Calculations on NaCrGeSe3 (#11) with r2SCAN+rVV10 yield a hole mass (along b) of 0.44 m_e, a hole mass (at 3° from c) of 0.71 m_e and a hole mass (at 3° from the normal to the bc plane) of 2.5 m_e.
Calculations on Ag2AlSnS4 (#82) with r²SCAN yield a mean Bader basin volume (Ag) of 22.6 Å³, a mean Bader basin volume (Al) of 5.4 Å³, a mean Bader basin volume (Sn) of 23.3 Å³ and a mean Bader basin volume (S) of 29.1 Å³.
Calculations on Mg14NiVO16 (P4/mmm) with r2SCAN+U (remark: without LO-TO splitting) yield a top optical phonon of 636 cm⁻¹.
Calculations on Nb5B6 (#65) with r2SCAN with the coupling to phonons yield a Sommerfeld coefficient γ in r2SCAN, with any correction for spin-orbit coupling of 9.25 mJ/(mol K²).
With HSE06, we obtain for K2SrThS4 (P2/m) a calculated band gap of 3.24 eV.
With PBEsol, we obtain for Cu2Zn3 (#166) a lowest optical phonon at the zone centre (negative if imaginary) of 105.4 cm⁻¹.
Calculations on tetragonal FeGa3(001) deposited on tetragonal Rb2HgO2(001) with r2SCAN+rVV10 with HSE06 band edges yield a valence offset (film less substrate) of 2.59 eV and a conduction offset (film less substrate) of 0.12 eV.
With LDA, we obtain for AgAl2Se4 (#111) (using the AgAl2Te4 cell parameters) a bulk modulus of 14 GPa.